Computed values

Ni5O8 [R-3m], temperature: 300 by r²SCAN+U (remark: without scattering by spins) → largest principal value of the r2SCAN+U BTE lattice thermal conductivity tensor at room temperature 39.01 W m-1 K-1, orientation-averaged κ$_{ph}$ at room temperature with all elements monoisotopic (Boltzmann transport, r2SCAN with a Hubbard U correction) 31.34 W m-1 K-1, BTE-calculated LTC along the a axis at room temperature using r2SCAN+U 39.01 W m-1 K-1, b-axis κ$_L$ at room temperature from the phonon BTE with r2SCAN+U 39.01 W m-1 K-1, lattice thermal conductivity along the c axis at room temperature (BTE, r2SCAN+U) 12.63 W m-1 K-1
LiCuO2 [C2/m], temperature: 300 by r²SCAN+U → largest principal value of the r2SCAN+U BTE lattice thermal conductivity tensor at room temperature 33.04 W m-1 K-1, orientation-averaged κ$_{ph}$ at room temperature with all elements monoisotopic (Boltzmann transport, r2SCAN with a Hubbard U correction) 15.66 W m-1 K-1, four-phonon contribution to the total scattering rate of heat-carrying phonons at room temperature (BTE, r2SCAN+U) 15.4 %, r2SCAN+U BTE phonon MFP at 50% thermal conductivity accumulation at room temperature 15.8 nm, BTE-calculated LTC along the a axis at room temperature using r2SCAN+U 6.15 W m-1 K-1, b-axis κ$_L$ at room temperature from the phonon BTE with r2SCAN+U 33.04 W m-1 K-1